Computed values

Within r²SCAN+rVV10, La$_{3}$AgSnSe$_{7}$ (P6$_{3}$) is found to have a lattice thermal conductivity along the a axis at 300 K from the Boltzmann transport equation with r2SCAN of 1.00 W/(m·K), a κ$_{L}$ along b at 300 K (r2SCAN, phonon BTE) of 1.00 W/(m·K), a κ$_{ph}$ ∥ c (300 K, BTE, r2SCAN) of 1.44 W/(m·K), a phonon MFP at 50% of cumulative κ$_{L}$ at 300 K from the Boltzmann transport equation with r2SCAN of 24.6 nm, an isotopically pure average lattice thermal conductivity at 300 K (r2SCAN, BTE) of 1.16 W/(m·K) and a Γ$_{4ph}$/Γ$_{total}$ of heat-carrying phonons at 300 K (r2SCAN, BTE) of 9.8 %.
Within r²SCAN+rVV10, Mg2NF (I41/amd) is found to have a lattice thermal conductivity along the a axis at 300 K from the Boltzmann transport equation with r2SCAN of 16.69 W/(m·K), a κ$_{L}$ along b at 300 K (r2SCAN, phonon BTE) of 16.69 W/(m·K), a κ$_{ph}$ ∥ c (300 K, BTE, r2SCAN) of 10.63 W/(m·K), a phonon MFP at 50% of cumulative κ$_{L}$ at 300 K from the Boltzmann transport equation with r2SCAN of 64.7 nm, an isotopically pure average lattice thermal conductivity at 300 K (r2SCAN, BTE) of 14.98 W/(m·K) and a Γ$_{4ph}$/Γ$_{total}$ of heat-carrying phonons at 300 K (r2SCAN, BTE) of 17.9 %.
Li$_{5}$InS$_{4}$ (Pmmn) was studied in r²SCAN+rVV10, where its lattice thermal conductivity along the a axis at 300 K from the Boltzmann transport equation with r2SCAN equals 3.64 W/(m·K), its κ$_{L}$ along b at 300 K (r2SCAN, phonon BTE) equals 2.90 W/(m·K), its κ$_{ph}$ ∥ c (300 K, BTE, r2SCAN) equals 2.68 W/(m·K), its phonon MFP at 50% of cumulative κ$_{L}$ at 300 K from the Boltzmann transport equation with r2SCAN equals 64.1 nm, its isotopically pure average lattice thermal conductivity at 300 K (r2SCAN, BTE) equals 3.09 W/(m·K) and its Γ$_{4ph}$/Γ$_{total}$ of heat-carrying phonons at 300 K (r2SCAN, BTE) equals 8.2 %.
MgBeSn$_{2}$P$_{4}$ (I-4) was studied in r²SCAN+rVV10, where its lattice thermal conductivity along the a axis at 300 K from the Boltzmann transport equation with r2SCAN equals 20.64 W/(m·K), its κ$_{L}$ along b at 300 K (r2SCAN, phonon BTE) equals 20.64 W/(m·K), its κ$_{ph}$ ∥ c (300 K, BTE, r2SCAN) equals 19.65 W/(m·K), its phonon MFP at 50% of cumulative κ$_{L}$ at 300 K from the Boltzmann transport equation with r2SCAN equals 271.8 nm, its isotopically pure average lattice thermal conductivity at 300 K (r2SCAN, BTE) equals 22.03 W/(m·K) and its Γ$_{4ph}$/Γ$_{total}$ of heat-carrying phonons at 300 K (r2SCAN, BTE) equals 6.0 %.